DFT results

r²SCAN+U+rVV10 gives Fr2NiCl4 (space group I4/mmm) a mean local plus induced spin moment per Ni atom of 2 μB.

r²SCAN+U predicts that Eu2MgSi2O7 (space group P-421m, no. 113) has a mean local plus induced spin moment per Eu atom of 6.99 μB.